DFT results

Ni3S2 (01-12) [R32]/Cu2SiSe3 (010) [Cc] stack by r2SCAN+rVV10 (remark: this method failed a lab check: work of separation) => work of separation 1.93 J/m²